{"compound": "LaTiNbO6", "space_group": "#33", "method": "r²SCAN", "switching barrier upper bound [meV/atom]": 50.2, "polar well depth upper bound [meV/atom]": 50.2, "ideal switching field upper bound [MV/cm]": 118, "non-polar reference's energy above the crystal [meV/atom]": 50.2}
{"compound": "silicon(IV) oxide (SiO2)", "space_group": "#9", "method": "r²SCAN", "switching barrier upper bound [meV/atom]": 425, "polar well depth upper bound [meV/atom]": 136, "ideal switching field upper bound [MV/cm]": 627, "non-polar reference's energy above the crystal [meV/atom]": 136}
{"compound": "CaGeN2", "space_group": "Pna21", "method": "r²SCAN", "switching barrier upper bound [meV/atom]": 185, "polar well depth upper bound [meV/atom]": 185, "non-polar reference's energy above the crystal [meV/atom]": 185}
{"compound": "KSbB2O6", "space_group": "Cc", "method": "r²SCAN", "switching barrier upper bound [meV/atom]": 551, "ideal switching field upper bound [MV/cm]": 281, "non-polar reference's energy above the crystal [meV/atom]": 453}